FeAg3F7 in Cmmm, +5.4% shear strain between [100] and [001] by AM05 => magnetic moment 0.37 μB/atom
monoclinic CrMnRu2 in No. 12 by BEEF-vdW => magnetic moment 1.24 μB/atom
tetragonal Ca2Cl2Cu2EuO4 in No. 139 by r²SCAN => magnetic moment 0.00 μB/atom
orthorhombic Mn2B in Fddd by r²SCAN => magnetic moment 0.00 μB/atom